Computed values

Ge7Si6C3 in No. 160 was studied in DFT-PBEsol, where its volume equals 17 Å3/atom.

the LaMn2Ni3 (11-21) surface in No. 191 was studied in DFT-r2SCAN, where its vacuum work function equals 3.5 eV.